According to r2SCAN, Sr2Ag3ZnAl4 [P-4m2] has an ε_2^inter(0.5 eV) of 48, an ε_2^inter(0.75 eV) of 34, an ε_2^inter(1 eV) of 23, an ε_2^inter(1.25 eV) of 22, an ε_2^inter(1.5 eV) of 19 and an ε_2^inter(2 eV) of 16. According to r²SCAN+rVV10, CsIr2Sb2 [I4/mmm] has an ε_2^inter(3 eV) of 6.3 and an ε_2^inter(5 eV) of 5.5. According to r2SCAN, NiAlSi [R-3m] has an ε_2^inter(0.5 eV) of 29, an ε_2^inter(0.75 eV) of 37, an ε_2^inter(1 eV) of 25, an ε_2^inter(1.25 eV) of 12, an ε_2^inter(1.5 eV) of 7.5 and an ε_2^inter(2 eV) of 7.1. According to r2SCAN, orthorhombic Ca3Mg11 [Immm, No. 71] has an ε_2^inter(3 eV) of 4.0 and an ε_2^inter(5 eV) of 1.6. At the r2SCAN level, Ba8Au3In2 [Cmmm] shows an ε_2^inter(3 eV) of 5.0 and an ε_2^inter(5 eV) of 4.4. At the r2SCAN level, cubic Sc3ZnC [Pm-3m, No. 221] shows an ε_2^inter(3 eV) of 11 and an ε_2^inter(5 eV) of 13. According to r2SCAN, tetragonal Dy2Cu2In [P4/mbm, No. 127] has an ε_2^inter(0.5 eV) of 57, an ε_2^inter(0.75 eV) of 32, an ε_2^inter(1 eV) of 38, an ε_2^inter(1.25 eV) of 28, an ε_2^inter(1.5 eV) of 19 and an ε_2^inter(2 eV) of 15. According to r2SCAN, hexagonal YAu3 [P63/mmc, No. 194] has an ε_2^inter(3 eV) of 6.0 and an ε_2^inter(5 eV) of 8.3. At the r2SCAN level, orthorhombic Y2Au3Al5 [Ibam, No. 72] shows an ε_2^inter(3 eV) of 15 and an ε_2^inter(5 eV) of 7.2. According to r2SCAN, tetragonal CaRh4Zn8 [I4/mmm, No. 139] has an ε_2^inter(0.5 eV) of 48, an ε_2^inter(0.75 eV) of 32, an ε_2^inter(1 eV) of 21, an ε_2^inter(1.25 eV) of 15, an ε_2^inter(1.5 eV) of 11 and an ε_2^inter(2 eV) of 10. At the r2SCAN level, ScNi5 [P6/mmm] shows an ε_2^inter(3 eV) of 14 and an ε_2^inter(5 eV) of 7.7. According to r²SCAN+rVV10, rhombohedral BiSb2Te4 [R-3m, No. 166] has an ε_2^inter(3 eV) of 9.3 and an ε_2^inter(5 eV) of 2.1. According to r2SCAN, PdPt2Cu [P4/mmm] has an ε_2^inter(0.5 eV) of 91, an ε_2^inter(0.75 eV) of 59, an ε_2^inter(1 eV) of 43, an ε_2^inter(1.25 eV) of 34, an ε_2^inter(1.5 eV) of 29 and an ε_2^inter(2 eV) of 19. At the r2SCAN level, tetragonal HfZrNb2Ge2 [I4mm, No. 107] shows an ε_2^inter(3 eV) of 16 and an ε_2^inter(5 eV) of 9.9. At the r2SCAN level, orthorhombic Au2GeSb [Pmmn, No. 59] shows an ε_2^inter(0.5 eV) of 120, an ε_2^inter(0.75 eV) of 44, an ε_2^inter(1 eV) of 33, an ε_2^inter(1.25 eV) of 28, an ε_2^inter(1.5 eV) of 27 and an ε_2^inter(2 eV) of 19. According to r2SCAN, monoclinic PdAuSb4 [P21/c, No. 14] has an ε_2^inter(0.5 eV) of 33, an ε_2^inter(0.75 eV) of 20, an ε_2^inter(1 eV) of 27, an ε_2^inter(1.25 eV) of 46, an ε_2^inter(1.5 eV) of 41 and an ε_2^inter(2 eV) of 34. At the r2SCAN level, MgZrGa [I4/mmm] shows an ε_2^inter(0.5 eV) of 41, an ε_2^inter(0.75 eV) of 27, an ε_2^inter(1 eV) of 25, an ε_2^inter(1.25 eV) of 22, an ε_2^inter(1.5 eV) of 20 and an ε_2^inter(2 eV) of 17. At the r2SCAN level, In5Sn [R32] shows an ε_2^inter(3 eV) of 4.0 and an ε_2^inter(5 eV) of 1.0. According to r2SCAN, ZrTi2Rh2In3 [Amm2] has an ε_2^inter(3 eV) of 16 and an ε_2^inter(5 eV) of 11. According to r2SCAN, Hf3Rh2Pd [P4/mmm] has an ε_2^inter(0.5 eV) of 95, an ε_2^inter(0.75 eV) of 41, an ε_2^inter(1 eV) of 21, an ε_2^inter(1.25 eV) of 14, an ε_2^inter(1.5 eV) of 11 and an ε_2^inter(2 eV) of 7.9. At the r²SCAN+rVV10 level, tetragonal Cs2PdAuBr6 [I4/mmm, No. 139] shows an ε_2^inter(3 eV) of 0.85 and an ε_2^inter(5 eV) of 0.73. At the r2SCAN level, orthorhombic V4Mo3Rh [Pmmm, No. 47] shows an ε_2^inter(0.5 eV) of 95, an ε_2^inter(0.75 eV) of 82, an ε_2^inter(1 eV) of 81, an ε_2^inter(1.25 eV) of 57, an ε_2^inter(1.5 eV) of 44 and an ε_2^inter(2 eV) of 30. At the r2SCAN level, orthorhombic MoPt2Ge2Si [Pmc21, No. 26] shows an ε_2^inter(0.5 eV) of 21, an ε_2^inter(0.75 eV) of 11, an ε_2^inter(1 eV) of 10, an ε_2^inter(1.25 eV) of 13, an ε_2^inter(1.5 eV) of 19 and an ε_2^inter(2 eV) of 18. At the r2SCAN level, orthorhombic Ti4PdN2 [Cmcm, No. 63] shows an ε_2^inter(3 eV) of 12 and an ε_2^inter(5 eV) of 9.1. At the r2SCAN level, MgCu2 Laves phase shows an ε_2^inter(0.5 eV) of 120, an ε_2^inter(0.75 eV) of 22, an ε_2^inter(1 eV) of 11, an ε_2^inter(1.25 eV) of 5.3, an ε_2^inter(1.5 eV) of 3.0 and an ε_2^inter(2 eV) of 9.5. According to r2SCAN, orthorhombic Ca3RhPd [Fmmm, No. 69] has an ε_2^inter(3 eV) of 8.2 and an ε_2^inter(5 eV) of 4.8. According to r2SCAN, monoclinic BaPd8P2 [C2/m, No. 12] has an ε_2^inter(3 eV) of 12 and an ε_2^inter(5 eV) of 4.5. According to r2SCAN, Ca2AgGa2 [P4/mbm] has an ε_2^inter(0.5 eV) of 58, an ε_2^inter(0.75 eV) of 58, an ε_2^inter(1 eV) of 46, an ε_2^inter(1.25 eV) of 35, an ε_2^inter(1.5 eV) of 21 and an ε_2^inter(2 eV) of 11. At the r²SCAN+rVV10 level, monoclinic AuGeTe3 [C2/m, No. 12] shows an ε_2^inter(0.5 eV) of 9.1, an ε_2^inter(0.75 eV) of 11, an ε_2^inter(1 eV) of 16, an ε_2^inter(1.25 eV) of 16, an ε_2^inter(1.5 eV) of 17 and an ε_2^inter(2 eV) of 15. At the r2SCAN level, CsNb6S8 [P-3] shows an ε_2^inter(3 eV) of 9.7 and an ε_2^inter(5 eV) of 9.9. At the r2SCAN level, tetragonal Sc2MgIr5B2 [P4/mbm, No. 127] shows an ε_2^inter(3 eV) of 15 and an ε_2^inter(5 eV) of 12. At the r2SCAN level, tetragonal Y2Ni3PdSi4 [P-4m2, No. 115] shows an ε_2^inter(0.5 eV) of 35, an ε_2^inter(0.75 eV) of 27, an ε_2^inter(1 eV) of 23, an ε_2^inter(1.25 eV) of 21, an ε_2^inter(1.5 eV) of 18 and an ε_2^inter(2 eV) of 12.